Within r2SCAN+rVV10, Ti2N2IBr (P2/c) is found to have a bulk modulus of 45 GPa.
CdSb8As (P3m1) (spin-restricted) was studied in r2SCAN+rVV10, where its mean atomic volume equals 29.7 A^3/atom.
BiSr2O3I (P21/m) was studied in HSE06, where its theoretical smallest direct gap equals 4.30 eV.
BaCu2CdC6N6 (P1) was studied in r²SCAN, where its formation energy equals 0.10 eV/atom.
Within PBEsol, NaSbF6 (sodium hexafluoroantimonate(V)) (Fm-3m) (+3% strain along [111], no Poisson relaxation) is found to have an E_strained − E_unstrained of 0.183 meV/atom and an axial stress under uniaxial loading (tensile positive) of 0.705 GPa.
Within an optimally tuned hybrid (PBE-based), SnBrF (Pnma) is found to have a tuned short-range exact-exchange mixing parameter of 39.8 % and a spatial spread of the Wannier orbital on which the hybrid functional is tuned of 1.88 Å².
Li2BeH4 (R-3) was studied in r²SCAN, where its net magnetization equals 0.00 μ_B/atom.
Within CHGNet 0.3.0 (machine-learned potential), CuAu-ordered AlGaAs2 (P-4m2) (+1.6% strain applied along the [001] axis) is found to have an E_strained − E_unstrained of 0.263 meV/atom and an axial stress under uniaxial loading (tensile positive) of 0.215 GPa.
Within PBE+D3(BJ), an atomically thin sheet of ReMoS4 (Cm) (2-layer-thick film) is found to have a work function φ of 4.39 eV.
Ni2NaF6 (C2) was studied in r2SCAN+rVV10, where its density equals 3.96 g/cc, its E_hull (compound itself excluded from the hull) equals 18 meV/atom and its energy of cohesion equals 4.14 eV/atom.
Within PBEsol, CuBa2Se3 (P-6) (at 1.5 GPa) (remark: doubtful: the average over energy may be far from the value at the Fermi level itself, and can even change the other way) is found to have an electronic density of states near the Fermi level (within about 0.2 eV) of 0.931 states/eV per atom.
When TiC (cubic, Fm-3m) at ambient pressure is measured, the bulk modulus is 242 GPa (polycrystal, 293 K). cubic titanium monocarbide (at 6 GPa) was studied in PET-OMAD-S (machine-learned potential), where its bulk modulus equals 290 GPa.
MnCaGe (P4/nmm) was studied in r²SCAN, where its density equals 4.34 g/cc and its energy of cohesion equals 3.68 eV/atom.
PtNi2Mn (P4/mmm) was studied in PBE, where its μ0H_a (PBE) equals 17.5 T, its magnetic hardness factor in GGA-PBE equals 2.80, its theoretical maximum magnetic energy product from PBE equals 247 kJ/m³ and its PBE magnetic polarization μ_0M equals 1.12 T.
Within PBE, WC-type molybdenum monocarbide (-0.75% strain applied along the [11-20] axis) is found to have an electronic density of states near the Fermi level (within about 0.2 eV) of 0.212 states/eV per atom, a mean carrier speed at the Fermi energy of 5.618 10⁵ m/s, a free-carrier plasma energy averaged over all directions of 4.160 eV, a directionally averaged resistivity–mean free path product of 16.69 10⁻¹⁶ Ω m², an E_strained − E_unstrained of 1.054 meV/atom and an axial stress under uniaxial loading (tensile positive) of -4.169 GPa.
Within PBEsol, SiSn (R-3m) is found to have a C13 of 41.28 GPa, a C33 of 114.7 GPa, a C44 of 22.76 GPa, a ν_VRH of 0.333, an empirical Vickers hardness estimate of 3.049 GPa and a longitudinal acoustic velocity (polycrystalline average) of 4.196 km s⁻¹.
Measurements on LaCl3 (P63/m) find a bulk modulus of 30.1 GPa. hexagonal lanthanum(III) chloride was studied in PET-OMAD-S (machine-learned potential), where its bulk modulus equals 25 GPa.
the Ba center in Ga30In6N36 was studied in VASP (HSE06 on PBE+U geometries), where its defect energy level relative to the valence band maximum equals 1.188 eV, its E_b (hole capture) equals 0.265 eV, its log10(c_p) equals -8.46 cm³/s and its radiative capture coefficient C_n equals 0.0404 10⁻¹³ cm³/s.
Sb4O5 (P3m1) was studied in r²SCAN, where its density equals 4.95 g/cc, its E_hull (compound itself excluded from the hull) equals 37 meV/atom and its energy of cohesion equals 3.97 eV/atom.
Y4Co2Zn3 (P2/m) was studied in r²SCAN, where its density equals 5.98 g/cc, its energy of cohesion equals 3.62 eV/atom and its Fermi-level density of states equals 0.60 per eV per atom.
Within r²SCAN, Ga2PSb (Cm) (lattice parameters set to In2PSb values) is found to have a theoretical band gap E_g of 0.00 eV.
antiperovskite Ca3NSb (-1.6% strain applied along the [001] axis) was studied in RPBE, where its theoretical direct gap E_g,dir equals 0.422 eV.
Pt3LaO6 (Cmmm) was studied in r²SCAN, where its density equals 10.51 g/cc, its energy of cohesion equals 5.12 eV/atom and its Fermi-level density of states equals 0.275 per eV per atom.
GaTeCl (Pnnm) (gap: HSE06, wavelength: 589, thickness: 500) was studied in an independent-particle absorption spectrum (r2SCAN+rVV10, shifted to HSE06's gap), where its theoretical blueshift of the optical absorption onset from the electronic band gap equals 0.15 eV and its polarization anisotropy of the absorption onset equals 0.21 eV.